DFT results

Task: estimate the PBEsol result for BiNbLi2O6 (space group R-3, rhombohedral).
Answer: unit cell volume (hexagonal axes, 30 atoms) 336.6 Å³ and volume per atom 11.22 Å³

Q: What does PBEsol+D3(BJ) give for Cd4MgSe5 (space group I-4m2)?
A: The unit cell volume (20 atoms) is 550.0 Å³ and the volume per atom is 27.50 Å³.

Task: estimate the PBE result for Ba3Zr2S7 (space group I4/mmm).
Answer: unit cell volume (Z = 2) 649.3 Å³

Task: estimate the r2SCAN result for AuTi2C MAX phase.
Answer: unit cell volume (8 atoms) 110.7 Å³

Task: estimate the r2SCAN+rVV10 result for CaAg2InCl8 (space group P2/m).
Answer: unit cell volume 301.4 Å³ and number of atoms in the cell 12

Q: What does r2SCAN+rVV10 give for Zn2PoO3Cl2 (space group Pnma, orthorhombic)?
A: The unit cell volume (32 atoms) is 558.7 Å³.

Q: What does r2SCAN+rVV10 give for Ge2SeS (space group R3m)?
A: The unit cell volume (hexagonal axes) is 270.7 Å³ and the number of atoms in the cell is 12.

Q: What does HSEsol give for HfLuRbO4 (space group R3m, rhombohedral)?
A: The unit cell volume (hexagonal axes) is 290.8 Å³ and the number of formula units Z is 3.

Task: estimate the PBEsol result for AlTi2N MAX phase.
Answer: unit cell volume (Z = 2) 103.1 Å³ and volume per atom 12.88 Å³

Q: What does r2SCAN give for SrMoSiO6 (space group P-1)?
A: The unit cell volume is 1079 Å³ and the number of atoms in the cell is 72.

Task: estimate the PBEsol result for Ag3CuMg4Ba4 (space group I4mm, tetragonal).
Answer: unit cell volume (24 atoms) 712.5 Å³

Task: estimate the SevenNet-0 (machine-learned potential) result for dolomite-type MgCdC2O6 (space group R-3, rhombohedral).
Answer: unit cell volume (hexagonal axes, 30 atoms) 321.3 Å³ and volume per atom 10.71 Å³